r2SCAN+rVV10 gives trigonal CaHfCl$_{6}$ (calcium hafnium chloride) (P$\bar{3}$1c, No. 163) a mean atomic volume of 28 Å³ per atom.
r2SCAN+rVV10 gives amorphous 41.8Nb$_{2}$O$_{5}$·25.5TiO$_{2}$·18.4BaO·14.2SiO$_{2}$ (remark: a learned potential made the glass; this method failed its lab check; its conductivities tend to be low) an Allen–Feldman thermal conductivity κ$_{AF}$ at T = 100 K of 0.373 W/mK, an Allen–Feldman thermal conductivity κ$_{AF}$ at T = 150 K of 0.509 W/mK, an Allen–Feldman thermal conductivity κ$_{AF}$ at T = 200 K of 0.606 W/mK, an Allen–Feldman thermal conductivity κ$_{AF}$ at T = 250 K of 0.677 W/mK, an Allen–Feldman thermal conductivity κ$_{AF}$ at T = 400 K of 0.799 W/mK and an Allen–Feldman thermal conductivity κ$_{AF}$ at T = 500 K of 0.840 W/mK.